Simulation summary

amorphous lanthanum aluminum oxynitride (Al/(La+Al) = 0.34, N/(N+O) = 0.16)
functional: r2SCAN+rVV10
remark: a learned potential made the glass
isochoric specific heat capacity from harmonic phonons at 100 K: 0.179 kJ/(kg K)
isochoric specific heat capacity from harmonic phonons at 150 K: 0.256 kJ/(kg K)
isochoric specific heat capacity from harmonic phonons at 200 K: 0.312 kJ/(kg K)
isochoric specific heat capacity from harmonic phonons at 250 K: 0.352 kJ/(kg K)
isochoric specific heat capacity from harmonic phonons at room temperature: 0.382 kJ/(kg K)
isochoric specific heat capacity from harmonic phonons at 400 K: 0.419 kJ/(kg K)

a-In₀.₇₄Sn₀.₂₆Ox
functional: r2SCAN+rVV10
remark: a learned potential made the glass
isochoric specific heat capacity from harmonic phonons at 500 K: 0.419 kJ/(kg K)
isochoric specific heat capacity from harmonic phonons at 600 K: 0.431 kJ/(kg K)

a-Ta₀.₉₅Al₀.₀₅O₂.₄₅
functional: r2SCAN+rVV10
remark: a learned potential made the glass
isochoric specific heat capacity from harmonic phonons at 500 K: 0.355 kJ/(kg K)
isochoric specific heat capacity from harmonic phonons at 600 K: 0.368 kJ/(kg K)

amorphous Hf92Al8 oxide
functional: r2SCAN+rVV10
remark: a learned potential made the glass
isochoric specific heat capacity from harmonic phonons at 100 K: 0.116 kJ/(kg K)
isochoric specific heat capacity from harmonic phonons at 150 K: 0.173 kJ/(kg K)
isochoric specific heat capacity from harmonic phonons at 200 K: 0.219 kJ/(kg K)
isochoric specific heat capacity from harmonic phonons at 250 K: 0.254 kJ/(kg K)
isochoric specific heat capacity from harmonic phonons at room temperature: 0.280 kJ/(kg K)
isochoric specific heat capacity from harmonic phonons at 400 K: 0.313 kJ/(kg K)

amorphous Sb36Se33Te31
functional: r2SCAN+rVV10
remark: a learned potential made the glass
isochoric specific heat capacity from harmonic phonons at 100 K: 0.185 kJ/(kg K)
isochoric specific heat capacity from harmonic phonons at 150 K: 0.206 kJ/(kg K)
isochoric specific heat capacity from harmonic phonons at 200 K: 0.215 kJ/(kg K)
isochoric specific heat capacity from harmonic phonons at 250 K: 0.219 kJ/(kg K)
isochoric specific heat capacity from harmonic phonons at room temperature: 0.222 kJ/(kg K)
isochoric specific heat capacity from harmonic phonons at 400 K: 0.224 kJ/(kg K)

a-Hf₀.₇₆Al₀.₁₉Nb₀.₀₅O₁.₉₃
functional: r2SCAN+rVV10
remark: a learned potential made the glass
isochoric specific heat capacity from harmonic phonons at 500 K: 0.365 kJ/(kg K)
isochoric specific heat capacity from harmonic phonons at 600 K: 0.378 kJ/(kg K)

a-S₀.₅Si₀.₃₃Ge₀.₁₇
functional: r2SCAN+rVV10
remark: a learned potential made the glass
isochoric specific heat capacity from harmonic phonons at 500 K: 0.619 kJ/(kg K)
isochoric specific heat capacity from harmonic phonons at 600 K: 0.632 kJ/(kg K)

a-Se₀.₃₉Ge₀.₂₉Sb₀.₁₉Si₀.₁₃
functional: r2SCAN+rVV10
remark: a learned potential made the glass
isochoric specific heat capacity from harmonic phonons at 100 K: 0.208 kJ/(kg K)
isochoric specific heat capacity from harmonic phonons at 150 K: 0.251 kJ/(kg K)
isochoric specific heat capacity from harmonic phonons at 200 K: 0.274 kJ/(kg K)
isochoric specific heat capacity from harmonic phonons at 250 K: 0.287 kJ/(kg K)
isochoric specific heat capacity from harmonic phonons at room temperature: 0.295 kJ/(kg K)
isochoric specific heat capacity from harmonic phonons at 400 K: 0.304 kJ/(kg K)

a-Si₀.₆₃Al₀.₂₇B₀.₁O₁.₈₁
functional: r2SCAN+rVV10
remark: a learned potential made the glass
isochoric specific heat capacity from harmonic phonons at 500 K: 0.999 kJ/(kg K)
isochoric specific heat capacity from harmonic phonons at 600 K: 1.07 kJ/(kg K)

Ti₀.₆₅P₀.₁₈Al₀.₁₇ metallic glass
functional: r²SCAN
remark: a learned potential made the glass
isochoric specific heat capacity from harmonic phonons at 500 K: 0.578 kJ/(kg K)
isochoric specific heat capacity from harmonic phonons at 600 K: 0.586 kJ/(kg K)

amorphous Si90Mg10 oxynitride with 25% N
functional: r2SCAN+rVV10
remark: a learned potential made the glass
isochoric specific heat capacity from harmonic phonons at 100 K: 0.237 kJ/(kg K)
isochoric specific heat capacity from harmonic phonons at 150 K: 0.392 kJ/(kg K)
isochoric specific heat capacity from harmonic phonons at 200 K: 0.525 kJ/(kg K)
isochoric specific heat capacity from harmonic phonons at 250 K: 0.639 kJ/(kg K)
isochoric specific heat capacity from harmonic phonons at room temperature: 0.734 kJ/(kg K)
isochoric specific heat capacity from harmonic phonons at 400 K: 0.878 kJ/(kg K)

a-Mo-Si (50 at.% Si, balance Mo)
functional: r²SCAN
remark: a learned potential made the glass
isochoric specific heat capacity from harmonic phonons at 100 K: 0.181 kJ/(kg K)
isochoric specific heat capacity from harmonic phonons at 150 K: 0.260 kJ/(kg K)
isochoric specific heat capacity from harmonic phonons at 200 K: 0.307 kJ/(kg K)
isochoric specific heat capacity from harmonic phonons at 250 K: 0.335 kJ/(kg K)
isochoric specific heat capacity from harmonic phonons at room temperature: 0.353 kJ/(kg K)
isochoric specific heat capacity from harmonic phonons at 400 K: 0.373 kJ/(kg K)